DFT results

InZr4N3 (P63/mmc), F interstitial; GGA-PBEsol; F binding energy (one added atom) 2.21 eV; V(host + one F atom) − V(host) 7.6 Å³; net spin moment change of the simulation cell after inserting one fluorine atom 0.00 μ_B